DFT results

Task: estimate the r2SCAN meta-GGA result for the (111) surface of Gd2CuO4 (Cmce) (ending in O over 2 Cu, from the bulk band edges).
Answer: surface electron affinity 5.13 eV

Q: What does r2SCAN meta-GGA give for the (10-10) surface of Na2PtC2 (P-3m1) (ending in Na over PtC2, from the bulk band edges)?
A: The surface electron affinity is 2.56 eV.